Calculated properties

With r2SCAN, we obtain for the Nb4N5/3C-SiC (100) metal-semiconductor junction an interfacial energy of 0.85 J/m2. With r2SCAN+rVV10, we obtain for corundum-type Mg4Nb2O9 a bulk elastic modulus of 164 GPa. With r2SCAN, we obtain for Sr3Au2Ge4 [C2/m] a N(EF) including spin-orbit coupling of 0.39 per eV per atom. Calculations on Sb vacancy in Sr4SbAsO [I4mm] with r2SCAN+rVV10 with HSE06 band edges yield an E_ZPL (electron capture, initial charge +2) of 1.15 eV, a Franck–Condon shift for electron capture at charge +2 of 0.30 eV, an average phonon energy ⟨ħω⟩ for electron trapping at a defect of charge +2 of 25 meV, a S (Huang–Rhys, lower bound) for e⁻ capture at q = +2 of 12.0, a classical energy barrier to non-radiative electron capture by the defect in charge state +2 of 0.60 eV and an Eem (radiative e⁻ capture, initial charge +2) of 0.85 eV. With r2SCAN, we obtain for MgWO4 [P2/c] an RMS displacement per Cartesian direction of O atoms at 0 K of 5.6 pm, an RMS displacement per Cartesian direction of O atoms at 300 K of 8.6 pm, an RMS displacement per Cartesian direction of Mg atoms at 0 K of 4.9 pm, an RMS displacement per Cartesian direction of Mg atoms at 300 K of 7.6 pm, an RMS displacement per Cartesian direction of W atoms at 0 K of 2.7 pm and an RMS displacement per Cartesian direction of W atoms at 300 K of 6.2 pm. With r2SCAN, we obtain for the (1 1 1) facet of C15 HfMo2 a γ_surf of 3.0 J/m2. Calculations on BaSr2(PO4)2 [R-3m] with r2SCAN yield an avg. Bader vol. (Ba) of 21.8 Å³, an avg. Bader vol. (Sr) of 16.2 Å³, an avg. Bader vol. (P) of 2.8 Å³ and an avg. Bader vol. (O) of 14.2 Å³. With r2SCAN, we obtain for Na3Sr3AsSb2 [P-62m] (at 1.5 GPa) a computed minimum direct band gap of 1.558 eV. Calculations on ZrCl [R-3m] with r2SCAN with spin–orbit coupling (remark: The undoped crystal's own electrons and holes change the coefficient by 10 μV/K or more up to 10²⁰ per cm³ at 300 K, up to 10²⁰ at 600 K and up to 10²¹ at 900 K, and the second set's often at heavier doping and lower temperature too. Those values, of which some even have their sign reversed, hang on the overlap, and on giving electrons and holes the same relaxation time. r2SCAN can close a real gap. HSE06 gives these bands no gap) yield a σ/τ (undoped, 300 K) of 23 ×10¹⁸ per Ω m s, a σ/τ (undoped, 600 K) of 26 ×10¹⁸ per Ω m s and a σ/τ (undoped, 900 K) of 30 ×10¹⁸ per Ω m s. With r2SCAN, we obtain for GdLu7O12 [I2_12_12_1] (calculated at 300 K) a lattice component of thermal conductivity (κl) of 12 W/(m K), a kL (no isotope scattering) of 12 W/(m K), a lattice thermal conductivity at a grain size of 100 nm of 5.6 W/(m K), a lattice heat diffusivity of 5.0 mm²/s, a constant-volume heat capacity of 2.38 MJ/(m³ K) and an anharmonic phonon linewidth as a percentage of phonon frequency (weighted by heat capacity) of 1.3. With WC, we obtain for MnRh3Ga2 [P-3m1] (↑↓↑↓ spin order) a maximum spin magnetic moment on a single atom of 3.582 μB. With r2SCAN, we obtain for AgInSn [Ima2] an imaginary part of the dielectric constant due to interband transitions at 0.5 eV of 149, an imaginary part of the dielectric constant due to interband transitions at 0.75 eV of 97, an imaginary part of the dielectric constant due to interband transitions at 1 eV of 65, an imaginary part of the dielectric constant due to interband transitions at 1.25 eV of 44, an imaginary part of the dielectric constant due to interband transitions at 1.5 eV of 37 and an imaginary part of the dielectric constant due to interband transitions at 2 eV of 23. Calculations on AgZrF6 [P-1] with r2SCAN yield an atomic volume of 15 Å³ per atom. With PBEsol, we obtain for LaPt3 [Pm-3m] a density of electronic states g(E) within roughly 0.2 eV on either side of the Fermi level of 0.593 states/eV per atom and a mean magnitude of the group velocity on the Fermi surface of 4.543 10⁵ m/s. Calculations on Pd2PtAu6 [C2/m] with r2SCAN yield an absorption cross section per unit volume of a small sphere in water from 400 to 700 nm of 21 μm²/μm³ and an absorption cross section per unit volume of a small sphere in water from 700 to 1350 nm of 4.7 μm²/μm³. Calculations on amorphous In43Zn28Ga20Hf9 oxide with r2SCAN with HSE06's shift (remark: a learned potential made the glass) yield a real part of the refractive index at 633 nm of 2.050.